formula  symmetry  method  result
AgFeO2  I-4m2  r2SCAN+U  cell volume 121.8 Å³; number of atoms in the cell 8; volume per atom 15.23 Å³
O7Sr2Ta2  Cmcm  SevenNet-l3i5+D3(BJ) (machine-learned potential)  cell volume 623.2 Å³; number of formula units Z 4; volume per atom 14.16 Å³
Mo2NbW5  Cmmm  DFT (r2SCAN)  cell volume (32 atoms) 514.2 Å³
MgS6Se2Zn7  P3m1  DFT (r2SCAN)  cell volume 331.6 Å³; number of atoms in the cell 16
CoSi  Pnma  optB88-vdW  cell volume 94.15 Å³; number of formula units Z 4
IrRu3  Pmm2  DFT (r2SCAN)  cell volume (Z = 1) 54.63 Å³; volume per atom 13.66 Å³
Co4Nb2TaTi  Amm2  PET-OMat-S (machine-learned potential)  cell volume (16 atoms) 223.8 Å³
GeIY  P-3m1  r2SCAN+rVV10  cell volume 176.3 Å³; number of atoms in the cell 6
Al7Pt  Cmmm  DFT (PBE)  cell volume 254.4 Å³; number of atoms in the cell 16
Li2Ni2B  P4/mbm  DFT (r2SCAN)  cell volume (Z = 2) 109.3 Å³; volume per atom 10.93 Å³
AsP3Th4  Im-3m  PET-MAD-S 1.6 (machine-learned potential)  cell volume 367.1 Å³; number of atoms in the cell 16; volume per atom 22.94 Å³
CaF2  Fm-3m  PET-OMat-S+D3(BJ) (machine-learned potential)  cell volume (Z = 4) 164.2 Å³; volume per atom 13.69 Å³